DFT results

formula  symmetry  method  result
copper(I) vanadate (Cu₃VO₄)  I4̄2m  r²SCAN+rVV10  unit cell volume (16 atoms) 181.4 Å³
TaNbMoP₃  Amm2  PBEsol  volume of the unit cell (Z = 4) 361.1 Å³; volume per atom 15.05 Å³
Zr3Cd  Pm-3m  PBEsol+SOC  unit cell volume 84.89 Å³; number of atoms in the cell 4
In₄TeSe₂S  P3m1  MACE-MPA-0+D3(BJ) (machine-learned potential)  volume of the unit cell (8 atoms) 246.2 Å³
Cs₂NaScI₆  Fm3̄m  r²SCAN+rVV10  cell volume 1678 Å³; number of atoms in the cell 40
K3Tm(PO4)2  P21/m  r2SCAN  conventional cell volume 381.1 Å³; number of atoms in the cell 28; volume per atom 13.61 Å³
Al₂Ga₃N₃As₂  C2  r2SCAN  unit cell volume (Z = 2) 294.2 Å³
La₃Sc₂In₂N₇  I4/mmm  r2SCAN  unit cell volume (28 atoms) 425.8 Å³